First-principles data

## MnFe<sub>7</sub> intermetallic (Im-3m)
r²SCAN + SOC results
local orbital moment on Mn for spin quantisation along the a axis: -0.008 μ_B